triclinic ordered Cs1.5Rb1.5In3Sb2Te4 (space group P-1, #2) by r²SCAN+rVV10 => density 4.94 g/cm³, energy above the convex hull of competing phases 54 meV per atom, cohesion energy 2.88 eV per atom
monoclinic As2 Ga4 O9 (space group P2/m, #10) by DFT-r2SCAN => density 5.23 g/cm³, energy above the convex hull of competing phases 41 meV per atom, cohesion energy 4.62 eV per atom
Mn2FeRh4Sb (space group Pmmn) by DFT-r2SCAN => density 9.91 g/cm³, cohesion energy 4.84 eV per atom, N(E_F) 0.352 per eV per atom
hexagonal gold scandium nitride AuSc4N3 (space group P6_3/mmc, #194) by DFT-r2SCAN => density 6.42 g/cm³
monoclinic niobium vanadium oxide Nb2VO5 (space group P2_1/c, #14) by r²SCAN+U => density 5.79 g/cm³, N(E_F) 0.072 per eV per atom
olivine manganese orthogermanate by DFT-r2SCAN => density 4.84 g/cm³, energy above the convex hull of competing phases 15 meV per atom, cohesion energy 5.00 eV per atom; vs measured: density 4.79 g/cm³ (α, olivine type, X-ray density)
MgCN2 (space group I-42d) by r²SCAN+rVV10 => density 1.98 g/cm³, energy above the convex hull of competing phases 113 meV per atom, cohesion energy 5.46 eV per atom
orthorhombic Fe-Ni-Pd compound Fe2Ni5Pd5 (space group Pmma, #51), 2 + 2 superlattice by DFT-r2SCAN => density 10.17 g/cm³, average distance from each atom to its closest neighbor 2.495 Å, lattice parameter a 11.18 Å, length of lattice vector b 3.761 Å, c-axis lattice parameter 7.281 Å, average distance from Ni to its 12 nearest neighbors 2.570 Å